| compound | symmetry | theory | magnetization M [μB per atom] |
|---|---|---|---|
| Co₂Fe₃Mn | Cmmm | r2SCAN meta-GGA | 2.47 |
| ZrAl₄CN₄ | R3m | r2SCAN meta-GGA | 0.00 |